Computed values

| crystal | symmetry | system | observed | theory | result |
|---|---|---|---|---|---|
| Pd | Fm-3m | - | plasma energy = 6.5 eV (crystalline, Drude range up to 0.16 eV, damping 0.16 eV, optical) | DFT (LDA) | D(E) averaged from about 0.2 eV below to about 0.2 eV above EF 2.139 states/eV per atom; Fermi velocity averaged over the Fermi surface 2.978 10⁵ m/s; directionally averaged bare plasma frequency 7.472 eV; ρ0λ averaged over transport directions 4.055 10⁻¹⁶ Ω m² |
| cobalt monogermanide | Pm-3m | - | - | DFT-PBEsol | D(E) averaged from about 0.2 eV below to about 0.2 eV above EF 0.768 states/eV per atom; Fermi velocity averaged over the Fermi surface 3.213 10⁵ m/s; near-EF spin polarization -46.61 %; Hill-averaged shear modulus GH 34.11 GPa; E_Hill 96.03 GPa; single-crystal elastic constant C11 213.1 GPa |
| WGeSi(110) slab | I4mm | 4.6 Å film | - | rev-vdW-DF2 | D(E) averaged from about 0.2 eV below to about 0.2 eV above EF 0.912 states/eV per atom |
| Al3N2P | P3m1 | - | - | WC | D(E) averaged from about 0.2 eV below to about 0.2 eV above EF 0.122 states/eV per atom |